Q: What does PBEsol give for InNaCs2I4 [P2/m, No. 10]?
A: The conventional cell volume is 362.4 Å³ and the number of atoms in the cell is 8.